{"formula": "zirconium cobalt silicide ZrCoSi", "sg": "Pnma", "xc": "r2SCAN", "cell volume (12 atoms) [Å³]": 177.2}
{"formula": "β-W", "xc": "PBEsol", "cell volume [Å³]": 127.5, "number of atoms in the cell": 8}